{"compound": "a-Ag14Ga6Se80", "method": "r2SCAN with HSE06's shift", "remark": "a learned potential made the glass", "refractive index at 1550 nm": 3.438}
{"compound": "a-Ge19In11Se70", "method": "r2SCAN with HSE06's shift", "remark": "a learned potential made the glass", "refractive index at 1550 nm": 2.576}
{"compound": "a-Ge27Sb7Se56Te10", "method": "r2SCAN with HSE06's shift", "remark": "a learned potential made the glass", "refractive index at 1550 nm": 2.793}
{"compound": "a-As44Te37S19", "method": "r2SCAN with HSE06's shift", "remark": "a learned potential made the glass", "refractive index at 1550 nm": 3.710}
{"compound": "a-As32Ge32Se36", "method": "r2SCAN with HSE06's shift", "remark": "a learned potential made the glass", "refractive index at 1550 nm": 3.595}
{"compound": "a-Ge39Se40Te21", "method": "r2SCAN with HSE06's shift", "remark": "a learned potential made the glass", "refractive index at 1550 nm": 3.200}
{"compound": "a-Si40Ge16Te44", "method": "r2SCAN with HSE06's shift", "remark": "a learned potential made the glass", "refractive index at 1550 nm": 3.765}
{"compound": "amorphous Ge13Se51Te36", "method": "r2SCAN with HSE06's shift", "remark": "a learned potential made the glass", "refractive index at 1550 nm": 3.185}
{"compound": "a-Si6Ge5Te49Se40", "method": "r2SCAN with HSE06's shift", "remark": "a learned potential made the glass", "refractive index at 1550 nm": 3.842}
{"compound": "a-Ge38As7Se55", "method": "r2SCAN with HSE06's shift", "remark": "a learned potential made the glass", "refractive index at 1550 nm": 3.033}
{"compound": "a-Si38Ge22Te40", "method": "r2SCAN with HSE06's shift", "remark": "a learned potential made the glass", "refractive index at 1550 nm": 4.016}
{"compound": "a-Si26As21Se53", "method": "r2SCAN with HSE06's shift", "remark": "a learned potential made the glass", "refractive index at 1550 nm": 2.369}
{"compound": "amorphous Ge32Sb27Te41", "method": "r2SCAN with HSE06's shift", "remark": "a learned potential made the glass", "refractive index at 1550 nm": 5.070}
{"compound": "amorphous Sb27Ge21As14S38", "method": "r2SCAN with HSE06's shift", "remark": "a learned potential made the glass", "refractive index at 1550 nm": 3.589}
{"compound": "a-As31Ge7Se62", "method": "r2SCAN with HSE06's shift", "remark": "a learned potential made the glass", "refractive index at 1550 nm": 2.692}
{"compound": "amorphous Si12Ge7Se68S13", "method": "r2SCAN with HSE06's shift", "remark": "a learned potential made the glass", "refractive index at 1550 nm": 2.288}
{"compound": "amorphous Sb37Ge18Te45", "method": "r2SCAN with HSE06's shift", "remark": "a learned potential made the glass", "refractive index at 1550 nm": 5.450}
{"compound": "a-Ge31Se50Te19", "method": "r2SCAN with HSE06's shift", "remark": "a learned potential made the glass", "refractive index at 1550 nm": 2.848}
{"compound": "a-Ge20Se48S32", "method": "r2SCAN with HSE06's shift", "remark": "a learned potential made the glass", "refractive index at 1550 nm": 2.394}
{"compound": "a-Ge22Te55Se23", "method": "r2SCAN with HSE06's shift", "remark": "a learned potential made the glass", "refractive index at 1550 nm": 3.642}